Crystal; Space group; Case; Functional; Remark; Result
ScIrCuAl; F-43m, cubic; -; r²SCAN; -; "imaginary dielectric function ε2 (interband only) at 0.5 eV 60; imaginary dielectric function ε2 (interband only) at 0.75 eV 37; imaginary dielectric function ε2 (interband only) at 1 eV 22; imaginary dielectric function ε2 (interband only) at 1.25 eV 15; imaginary dielectric function ε2 (interband only) at 1.5 eV 7.0; imaginary dielectric function ε2 (interband only) at 2 eV 8.7"
HfS2 (hafnium disulphide); R-3m, rhombohedral; freestanding sheet, 2 layers; MGGAC; -; me* 0.47 m_e
KSbSeS; C2, monoclinic; -; r²SCAN+rVV10; -; volume per atom 30.5 A^3/atom
Sn(HF2)F3; C2/c, monoclinic; -; r²SCAN+rVV10; -; "2p-projected electron count per F site in the occupied bands 5.6; normalized first moment of the occupied F 2p projected density of states about the VBM -1.79 eV"
β-Ga2O3/β-AlGaO3 on β-Al0.5Ga1.5O3(−201); -; -; a dielectric-dependent hybrid with spin–orbit coupling; this method failed a lab check: barrier for holes; barrier height for holes going from the first layer to the second layer 0.196 eV
MgO (magnesia); P6_3mc, hexagonal; -; r²SCAN; -; "electron DOS mass mde 0.36 m_e; CB effective density of states at 300 K 5.5e+18 cm^-3; energy separation to the next conduction band 1.83 eV; hole effective mass mp* 3.1 m_e; hole DOS effective mass 4.9 m_e; effective density of states in the valence band at 300 K 2.7e+20 cm^-3"
Sr2Ga2O5; Pbca, orthorhombic; -; r²SCANh; -; net magnetic moment μ 0.00 μB per atom
ScAu8; I4/mmm, tetragonal; -; r²SCAN; -; "electric field gradient Vzz at Sc -1.06 ×10²¹ V/m²; EFG asymmetry (Sc) 0.00; unsigned quadrupole coupling constant (QCC) of Sc 5.62 MHz; position of the highest-frequency peak in the scandium NQR spectrum 1.21 MHz"